At the DFT-PBEsol level, rock-salt LiI (+1.5% biaxial strain in the (001) plane) (remark: doubtful) shows a hole conductivity effective mass (directional harmonic mean) of 0.654 m_e.
According to DFT-r2SCAN, w-BN (P63mc) has a hole conductivity effective mass (directional harmonic mean) of 0.662 m_e.
According to AM05, Hg1 S3 Zn2 (P3m1) has a hole conductivity effective mass (directional harmonic mean) of 0.325 m_e, an isotropic shear modulus μ (Hill approximation) of 25.86 GPa, a modulus of elasticity (Hill average) of 68.54 GPa, a c11 of 101.9 GPa and a c12 of 44.87 GPa.
At the DFT-PBEsol level, Hf2 O8 Si1 Ti1 (I-4m2) (+2.4% shear strain between [110] and [001]) shows a hole conductivity effective mass (directional harmonic mean) of 5.226 m_e, an energy relative to the unstrained structure of 1.205 meV/atom and a shear stress σ_s of 1.414 GPa.